YAl3O6 (space group C2/c) by DFT-r2SCAN => conventional cell volume (40 atoms) 426.4 Å³
SrCaO2 (space group R-3m) by DFT (LDA) => unit cell volume (hexagonal axes) 176.6 Å³, number of atoms in the cell 12
Mg6La4CdAg (space group Fmm2) by r2SCAN+SOC => volume of the unit cell (Z = 4) 1319 Å³
Rb4Pd2AsP3 (space group Pm) by DFT-PBEsol => unit-cell volume 284.8 Å³, number of atoms in the cell 10
L21 Ni2VSn by DFT-PBEsol => volume of the unit cell 212.0 Å³, number of atoms in the cell 16
K5NBr2 (space group P4/mmm) by SevenNet-0 (machine-learned potential) => cell volume V (8 atoms) 334.0 Å³
BiScSe (space group Pnma) by DFT-r2SCAN => unit cell volume 373.9 Å³, number of atoms in the cell 12, volume per atom 31.16 Å³
Lu2Hf4O11 (space group Cm) by DFT-HSE06 => unit cell volume (34 atoms) 402.9 Å³
LaAl2Ge2 (space group P-3m1) by MACE-MPA-0 (machine-learned potential) => cell volume V (5 atoms) 113.4 Å³
Zn2Sn2NAs3 (space group P1) by PET-OMat-S (machine-learned potential) => cell volume V (Z = 1) 179.8 Å³
Ta3VRh4 (space group I4/mmm) by DFT-r2SCAN => unit cell volume (16 atoms) 241.6 Å³
Sr5Ga6O14 (space group P2_1/c) by DFT-r2SCAN => volume of the conventional unit cell (50 atoms) 727.0 Å³, volume per atom 14.54 Å³
LiMgBi (space group P4/nmm) by PBE+D3(BJ) => volume of the unit cell (6 atoms) 131.8 Å³
YZrSn2 (space group Pm) by DFT-PBEsol => conventional cell volume (4 atoms) 97.23 Å³, volume per atom 24.31 Å³
ThGe2 (space group Cmcm) by DFT-r2SCAN => conventional cell volume (Z = 4) 283.0 Å³
CuAg2In (space group I4/mmm) by HISS => conventional cell volume 137.5 Å³, number of formula units Z 2